Computed values

We ran hybrid DFT (HSE06) on Mg2CdTe3 in Cc and found that its computed band gap is 2.71 eV.
We ran DFT (r2SCAN) on Sr9Sn3N2 in P-3m1 and found that its computed band gap is 0.00 eV.
We ran hybrid DFT (HSE06) on wurtzite CdSe in P63mc (+6.75% shear strain between [11-20] and [0001]) and found that its computed band gap is 1.41 eV. When unstrained CdSe (P63mc) is measured, the band gap is 1.74 eV (300 K).
We ran DFT (LDA) on In3AuO6 in P-1 and found that its computed band gap is 1.04 eV.
We ran DFT (r2SCAN) on Y5Zn2 in C2/c and found that its computed band gap is 0.00 eV.
We ran hybrid DFT (HSE06) on Pb3ZnS2Se2 in R3m (cell parameters taken from Pb3CdS2Se2) and found that its computed band gap is 0.92 eV.
When Cu2CdSiTeSe3 in Cm is calculated with hybrid DFT (HSE06), the computed band gap is 1.40 eV.
When Li2SbSe3 in C2/m is calculated with hybrid DFT (HSE06), the computed band gap is 0.00 eV.
We ran DFT (r2SCAN) on Ta2MoOs in F-43m and found that its computed band gap is 0.00 eV.
When WMo2Te4Se2 in P3m1 is calculated with hybrid DFT (HSE06), the computed band gap is 0.46 eV.
When La3TiO4Cl5 in Pnma (under biaxial strain of -3% in the (100) plane) is calculated with hybrid DFT (HSE06), the computed band gap is 5.20 eV.
When Hf3SiO8 in C2 is calculated with DFT (r2SCAN), the computed band gap is 5.16 eV.
We ran hybrid DFT (HSE06) on CdInSbTe in R3m and found that its computed band gap is 0.74 eV.
We ran rSCAN on Ca3TaN3 in Cmcm and found that its computed band gap is 1.00 eV.
When LuAlTa2N4O2 in Fmm2 is calculated with hybrid DFT (HSE06), the computed band gap is 0.50 eV.
When Ga2Al3As5 in I-4m2 is calculated with DFT (PBEsol), the computed band gap is 1.22 eV.